Task: estimate the HISS result for ordered MgSn0.5Si0.5As2 (I-4, tetragonal) (using the Cd2SnSiAs4 cell parameters).
Answer: calculated direct band gap 2.206 eV